DFT results

Calculations on Y2AlF9 (P-3m1) with DFT (r2SCAN) yield a largest linear electro-optic coefficient of 0.00 pm/V, a largest EO figure of merit n³r of 0.00 pm/V and a highest n³r normalized by the relative permittivity in the field direction of 0.00 pm/V.
With DFT (r2SCAN), we obtain for the strontium bismuth vanadium oxide Sr2BiVO6 (Cmc2_1) a largest linear electro-optic coefficient of 2.10 pm/V, a largest EO figure of merit n³r of 13.4 pm/V and a highest n³r normalized by the relative permittivity in the field direction of 0.88 pm/V.